Simulation summary

Formula; Symmetry; Case; Method; Result
CsK2Ag3Bi2; R-3m; -; r²SCAN shifted to the HSE06 gap + SOC; "refractive index extrapolated to infinite wavelength 3.09; optical permittivity ε_opt 9.55; index of refraction n for 589 nm light 4.24; birefringence Δn at long wavelengths 0.142; 589 nm birefringence 0.345; E_onset (direct absorption, α = 1/μm) 1.23 eV"
CrRuP; Pnma; -; r²SCAN; formation energy -0.63 eV atom⁻¹
Pd3Ni3Ag2AuSn6; #146; (10-10) in-plane biaxial strain of -1%; r²SCAN; volume 17.9 Å³/atom
Rb2MnCl4; I4/mmm; (101) surface, ending in half a plane of Cl over Rb; r²SCAN+U+rVV10; surface energy per unit area 0.35 J/m2